DFT results

GGA-PBEsol gives HfTiGe (space group Fmmm) a unit cell volume of 412.5 Å³ and a number of atoms in the cell of 24.
GGA-PBEsol gives Pb<sub>6</sub>Sn<sub>2</sub>Te<sub>5</sub>S<sub>3</sub> (space group Cm) a unit cell volume of 964.0 Å³ and a number of atoms in the cell of 32.
PET-OMat-S (machine-learned potential) gives InAl2P2As (space group I-4m2) a unit cell volume of 281.5 Å³ and a number of formula units Z of 2.
r2SCAN meta-GGA predicts that Rb<sub>3</sub>Er<sub>2</sub>SbS<sub>6</sub> (space group C2/m) has a unit cell volume of 648.5 Å³, a number of formula units Z of 2 and a volume per atom of 27.02 Å³.
r2SCAN meta-GGA predicts that Bi2Cu4S5 (space group R-3m) has a unit cell volume (hexagonal axes, 33 atoms) of 635.2 Å³.
rev-vdW-DF2 gives MgZn<sub>2</sub>Cl<sub>6</sub> (space group I2<sub>1</sub>2<sub>1</sub>2<sub>1</sub>) a unit cell volume (36 atoms) of 916.2 Å³.
r2SCAN meta-GGA gives Pd<sub>4</sub>Al<sub>3</sub>Ge (space group Im-3m) a unit cell volume (16 atoms) of 230.4 Å³ and a volume per atom of 14.40 Å³.
r2SCAN meta-GGA gives Pd5GaSe (space group P4/mmm) a unit cell volume of 110.8 Å³ and a number of atoms in the cell of 7.
r2SCAN meta-GGA predicts that Pb<sub>4</sub>S<sub>2</sub>SeTe (space group I-4m2) has a unit cell volume of 473.0 Å³ and a number of formula units Z of 2.
r2SCAN+D3(BJ)-ATM gives Sc<sub>2</sub>N (space group P6<sub>3</sub>mc) a unit cell volume (Z = 2) of 95.25 Å³ and a volume per atom of 15.88 Å³.
GGA-PBEsol predicts that V<sub>2</sub>CrMo<sub>2</sub> (space group I4mm) has a unit cell volume of 134.6 Å³ and a number of formula units Z of 2.
vdW-DF2 predicts that BaPbSO<sub>6</sub> (space group P312) has a unit cell volume of 142.8 Å³, a number of atoms in the cell of 9 and a volume per atom of 15.86 Å³.
MACE-MPA-0 (machine-learned potential) gives Rb<sub>2</sub>NaFeF<sub>6</sub> (space group Fm-3m) a unit cell volume (Z = 4) of 662.4 Å³ and a volume per atom of 16.56 Å³.
HSE06 hybrid DFT gives TiCoSi (space group P-62m) a unit cell volume (Z = 3) of 112.9 Å³.
r2SCAN meta-GGA gives NaP<sub>5</sub> (space group Pnma) a unit cell volume (Z = 4) of 505.9 Å³.
HISS gives InAg2SnBi (space group C2/m) a unit cell volume (20 atoms) of 506.1 Å³ and a volume per atom of 25.31 Å³.
GGA-PBE gives Li<sub>4</sub>SrB<sub>2</sub>O<sub>6</sub> (space group P4<sub>2</sub>/mnm) a unit cell volume of 285.3 Å³ and a number of atoms in the cell of 26.
GGA-PBEsol predicts that NbSi<sub>4</sub>C<sub>5</sub> (space group R3m) has a unit cell volume (hexagonal axes, Z = 3) of 332.8 Å³.
GGA-PBEsol predicts that PdCu<sub>4</sub>Al<sub>2</sub> (space group I4/mmm) has a unit cell volume of 175.4 Å³ and a number of formula units Z of 2.
GGA-PBEsol gives CaZn7O8 (space group P3m1) a unit cell volume of 197.3 Å³, a number of formula units Z of 1 and a volume per atom of 12.33 Å³.
GGA-PBEsol predicts that NaKSeS (space group P3m1) has a unit cell volume of 111.2 Å³ and a number of atoms in the cell of 4.
PET-OMat-S (machine-learned potential) gives CuGaBr<sub>4</sub> (space group C2) a unit cell volume of 391.3 Å³ and a number of atoms in the cell of 12.
DFT-LDA gives LaIrNi (space group Imma) a unit cell volume of 201.4 Å³ and a number of atoms in the cell of 12.
PET-MAD-S 1.6+D3(BJ) (machine-learned potential) gives zinc-blende GaSb (space group F-43m) a unit cell volume of 227.3 Å³ and a number of formula units Z of 4.